orthorhombic Cs₃VCr₂F₁₂ (Amm2) / PET-OMat-S (machine-learned potential) / unit cell volume: 670.3 Å³ / number of formula units Z: 2
tetragonal Ir₄HgAl₃ (P4/mmm) / MACE-MPA-0 (machine-learned potential) (remark: doubtful: it relaxed to a cell whose proportions differ from the given one's by over 8%) / conventional cell volume: 118.0 Å³ / number of formula units Z: 1
monoclinic Na₂YScSe₄ (P2/m) / HSE06 hybrid DFT / unit cell volume (Z = 1): 194.7 Å³
cubic Y₄C₃ (I4̄3d) / DFT (PBEsol) / cell volume: 470.9 Å³ / number of atoms in the cell: 28 / volume per atom: 16.82 Å³
Ni5Si (P-62m) / SevenNet-0 (machine-learned potential) / volume of the conventional unit cell (Z = 1): 64.37 Å³
chalcopyrite copper gallium ditelluride / HSE06 hybrid DFT / cell volume V: 442.4 Å³ / number of formula units Z: 4
hexagonal HfTaPd₆ (P6₃/mmc) / r2SCAN meta-GGA / cell volume V: 247.5 Å³ / number of atoms in the cell: 16 / volume per atom: 15.47 Å³
orthorhombic Ba₅Se₂S₂Te (Immm) / DFT (PBEsol) / unit cell volume: 707.1 Å³ / number of formula units Z: 2 / volume per atom: 35.36 Å³
hexagonal InBiS₂ (P6̄m2) / PET-MAD-S 1.6 (machine-learned potential) / conventional cell volume: 115.3 Å³ / number of atoms in the cell: 4
rhombohedral antimony(III) iodide / SevenNet-0+D3(BJ) (machine-learned potential) / cell volume (hexagonal axes, Z = 6): 973.2 Å³
orthorhombic LaYRhPd (Amm2) / PET-OMat-S (machine-learned potential) / cell volume (Z = 2): 186.5 Å³
CaSO₄·2H₂O gypsum / r2SCAN meta-GGA / volume of the conventional unit cell (48 atoms): 487.7 Å³ / volume per atom: 10.16 Å³
rhombohedral Sc₄PdCu₂Ga (R3̄m) / DFT (PBEsol) / unit cell volume (hexagonal axes, 24 atoms): 413.8 Å³
monoclinic Al₄In₂Ga₂Te₃Se₅ (Pm) / PBE+D3(BJ) / volume of the conventional unit cell: 445.2 Å³ / number of formula units Z: 1
orthorhombic ScAgAl (Amm2) / r2SCAN meta-GGA / conventional cell volume (6 atoms): 112.8 Å³
Ca2CdZn2S5 (I-4m2) / r2SCAN meta-GGA / volume of the conventional unit cell (20 atoms): 496.4 Å³